Computed values

Crystal	Symmetry	Theory	Result
KNaAg2Cl4	#123	r2SCAN	electronic permittivity 3.36; lowest optical vibration 34 cm⁻¹; highest vibration at Γ, with the longitudinal shift 286 cm⁻¹; frequency of Ag in step with its own copies 44 cm⁻¹
KLi2BAs2	#139	r2SCAN	electronic permittivity 5.66